| compound | symmetry | theory | result |
|---|---|---|---|
| tetragonal Eu3In2O5F2 | I4/mmm | r²SCAN | unit cell volume (24 atoms) 370.2 Å³ |
| rhombohedral LuSiO | R-3m | MACE-MPA-0 (machine-learned potential) | unit-cell volume (hexagonal axes) 290.6 Å³; number of formula units Z 6 |